Calculated properties

1. MnCrGeO₆ in C2/m, no. 12: r2SCAN+U cell volume V 337.0 Å³, number of atoms in the cell 36, volume per atom 9.360 Å³
2. CoZnO₂ in P3m1, no. 156: PET-OMat-S (machine-learned potential) cell volume V 148.3 Å³, number of atoms in the cell 12, volume per atom 12.36 Å³
3. Zr3NbN4 in Pm-3m: GGA-PBEsol cell volume V 91.72 Å³, number of atoms in the cell 8
4. Sc₆Bi₂SbSe₃ in C2/m, no. 12: PET-OMat-S (machine-learned potential) cell volume V (Z = 2) 564.8 Å³
5. Na2CoS2O6 in C2/m: PBE+U cell volume V (22 atoms) 273.2 Å³
6. Zr₂SnC MAX phase: BEEF-vdW cell volume V (Z = 2) 145.8 Å³, volume per atom 18.22 Å³
7. NaInTiF₆ in P312, no. 149: HISS cell volume V (Z = 1) 161.5 Å³
8. TiSi2GeO8 in P-1: MACE-MPA-0 (machine-learned potential) cell volume V 108.4 Å³, number of formula units Z 1
9. CdFe₂SiP in I4mm, no. 107: r²SCAN cell volume V 135.4 Å³, number of atoms in the cell 10
10. In2Fe4O9 in Pbam: PBE+U cell volume V 465.0 Å³, number of atoms in the cell 30
11. orthorhombic BaSi₂: r²SCAN cell volume V (24 atoms) 707.8 Å³, volume per atom 29.49 Å³
12. Rb₂LiAlF₆ in Fm3̄m, no. 225: r²SCAN cell volume V 526.0 Å³, number of atoms in the cell 40, volume per atom 13.15 Å³